1. CsB3S5 (C2): DFT (PBE) magnetic moment per formula unit 0.00 μB
2. Ba2CuF6 (barium copper fluoride) (I4/mmm): DFT (r2SCAN) magnetic moment per formula unit 0.00 μB
3. intermetallic Mg2Au3 (I4/mmm): DFT (r2SCAN) magnetic moment per formula unit 0.00 μB
4. CsV14S4 (P4/mmm): DFT (r2SCAN) (remark: the magnetic order is undecided) magnetic moment per formula unit 0.87 μB
5. Be4Te3Se (P-4m2): DFT (r2SCAN) magnetic moment per formula unit 0.00 μB
6. orthorhombic GdMnO3: rev-vdW-DF2 magnetic moment per formula unit 3.0 μB
7. intermetallic Y2Fe5Al5 (Pmmm): DFT (r2SCAN) magnetic moment per formula unit 0.00 μB
8. intermetallic Sc2Mg2Cu (I4/mmm): DFT (r2SCAN) magnetic moment per formula unit 0.00 μB